Calculated properties

HSE06 predicts that Bi₃AsS₆ (space group Cmc2₁, No. 36) has an electronic permittivity of 10.7, a refractive index of 3.28, a birefringence of 0.171, a reflectance below the gap of 0.283 and an electronic polarisability of 46.6 Å³ per formula unit. r2SCAN with HSE06 band edges gives Zr on the La site in LaMg₂NbN₄ (space group Pmn2₁, No. 31) (remark: further charges may be stable) an emission width at 300 K (hole capture at charge 0) of 0.54 eV. r2SCAN+rVV10 predicts that the (0001) facet of Cd₂SCl₂ (space group P-3m1, No. 164) has a surface semilocal ionisation energy of 7.08 eV and a surface semilocal electron affinity of 4.64 eV. r²SCAN predicts that NiIr₅Zn₆ (space group Cmmm, No. 65) has a unscreened plasma energy of free electrons of 6.17 eV, a least unscreened plasma energy over polarisations of 5.77 eV, a lowest plasmon of 19.97 eV, a plasmonic quality −ε1/ε2 at 633 nm of 0.27, a sunlight absorbed by an opaque piece of 35 % and a daylight through a 10 nm film of 34 %. HSE06 gives Li₂Mg₃MnO₆ (space group C2/m, No. 12) a calculated least direct gap of 3.83 eV. HSE06 gives P on the Se site in beta-InSe a transition level above valence band (0/-1) of 0.28 eV and a transition level below conduction band (0/-1) of 0.92 eV. r2SCAN+rVV10 predicts that Rb₂ZnGeSe₄ (space group I-42m, No. 121) has a rms displacement along one axis at 0 K (Rb) of 0.052 Å, a rms displacement along one axis at 0 K (Zn) of 0.051 Å, a rms displacement along one axis at 0 K (Ge) of 0.043 Å and a rms displacement along one axis at 0 K (Se) of 0.046 Å. r2SCAN+rVV10 predicts that Na₂AlBr₅ (space group Cmcm, No. 63) has an energy above hull of 122 meV/atom, a cohesive energy of 3.10 eV/atom and a density of 3.28 g/cm³.